Calculated properties

Compound & Space group & Theory & Remark & Result \\
\hline
cubic boron nitride & - & TPSS & - & volume of the conventional unit cell (Z = 4) 47.65 Å³ \\
MoP2 & Cmc21 & r2SCAN & - & volume of the conventional unit cell 177.1 Å³; number of atoms in the cell 12; volume per atom 14.76 Å³ \\
SiSe2 & I-42d & HSE06 & - & volume of the conventional unit cell (Z = 16) 2529 Å³ \\
zinc-blende gallium antimonide & F-43m, no. 216 & PBEsol+D3(BJ) & - & volume of the conventional unit cell (8 atoms) 220.4 Å³; volume per atom 27.55 Å³ \\
TlK$_{5}$S$_{3}$ & Imm2, no. 44 & r2SCAN+rVV10 & - & volume of the conventional unit cell 592.7 Å³; number of formula units Z 2 \\
GeHfN$_{2}$O & Cm, no. 8 & PET-MAD-S 1.6+D3(BJ) (machine-learned potential) & - & volume of the conventional unit cell 172.7 Å³; number of atoms in the cell 10 \\
Pd7Se4 & P21212 & r2SCAN & - & volume of the conventional unit cell (22 atoms) 386.5 Å³ \\
Ag$_{4}$Au$_{2}$Pt & Cmmm, no. 65 & MS1 & - & volume of the conventional unit cell 235.6 Å³; number of atoms in the cell 14 \\
TaSb & P6$_{3}$/mmc, no. 194 & r2SCAN+rVV10 & - & volume of the conventional unit cell 82.68 Å³; number of atoms in the cell 4 \\
RuLaCs$_{2}$O$_{6}$ & Fm-3m, no. 225 & r2SCAN & - & volume of the conventional unit cell (40 atoms) 651.5 Å³ \\
GaFe$_{3}$Ti$_{2}$ & P6$_{3}$/mmc, no. 194 & PBE & doubtful & volume of the conventional unit cell 159.2 Å³; number of atoms in the cell 12 \\
Y5Se4S & I4/mmm & r2SCAN+rVV10 & - & volume of the conventional unit cell 462.0 Å³; number of formula units Z 2 \\
SnZn$_{2}$Au$_{2}$ & I4/mmm, no. 139 & r2SCAN & - & volume of the conventional unit cell 187.2 Å³; number of formula units Z 2 \\
WPbS$_{4}$ & P1, no. 1 & rVV10 & - & volume of the conventional unit cell (Z = 1) 139.1 Å³ \\
PtBa$_{2}$Se & P4/mmm, no. 123 & PBEsol & - & volume of the conventional unit cell 133.7 Å³; number of formula units Z 1 \\
rock-salt indium arsenide & Fm-3m, no. 225 & SevenNet-l3i5 (machine-learned potential) & - & volume of the conventional unit cell (8 atoms) 190.9 Å³ \\
K$_{2}$Hf$_{3}$O$_{8}$ & C2/m, no. 12 & HSE06 & - & volume of the conventional unit cell (52 atoms) 881.4 Å³ \\
Al$_{4}$BaGe$_{2}$Si & P4/mmm, no. 123 & PBEsol & - & volume of the conventional unit cell (Z = 1) 171.1 Å³ \\
Li$_{8}$Ge & I4/mmm, no. 139 & LDA & - & volume of the conventional unit cell (Z = 2) 299.1 Å³; volume per atom 16.62 Å³ \\
TaBe$_{3}$N$_{3}$ & P-6m2, no. 187 & r2SCAN & - & volume of the conventional unit cell (7 atoms) 55.79 Å³ \\
Nb$_{2}$CrO$_{6}$ & Cmc2$_{1}$, no. 36 & r2SCAN+U & - & volume of the conventional unit cell 422.3 Å³; number of formula units Z 4 \\
Ba3AlO4F & I4/mcm & r2SCAN & - & volume of the conventional unit cell 600.9 Å³; number of atoms in the cell 36; volume per atom 16.69 Å³ \\
ordered AlP$_{0.5}$Sb$_{0.5}$ & Cm, no. 8 & HISS & - & volume of the conventional unit cell 388.4 Å³; number of atoms in the cell 16 \\
Ag$_{2}$Al & I4/mmm, no. 139 & MS-PBEl & - & volume of the conventional unit cell (6 atoms) 97.47 Å³ \\
IrNiSi$_{4}$ & I4$_{1}$/amd, no. 141 & r2SCAN & - & volume of the conventional unit cell 337.9 Å³; number of atoms in the cell 24 \\
In$_{3}$O$_{4}$ & Fd-3m, no. 227 & r2SCAN & - & volume of the conventional unit cell (Z = 8) 795.2 Å³ \\
MnLaC & P4/nmm, no. 129 & r2SCAN+rVV10 & - & volume of the conventional unit cell 104.5 Å³; number of formula units Z 2 \\
TcCs$_{2}$Br$_{6}$ & Fm-3m, no. 225 & r2SCAN & - & volume of the conventional unit cell (36 atoms) 1273 Å³ \\
In$_{3}$BN$_{2}$P$_{2}$ & P-4m2, no. 115 & LDA & - & volume of the conventional unit cell (8 atoms) 128.4 Å³ \\
Au$_{2}$PtSc$_{3}$ & P4/mmm, no. 123 & HSE06 & - & volume of the conventional unit cell 113.5 Å³; number of formula units Z 1 \\
Rh$_{3}$BaGe$_{2}$ & P6/mmm, no. 191 & SOGGA & - & volume of the conventional unit cell (6 atoms) 105.8 Å³ \\
Sc$_{2}$PoS$_{2}$ & Immm, no. 71 & r2SCAN+rVV10 & - & volume of the conventional unit cell 256.0 Å³; number of formula units Z 2 \\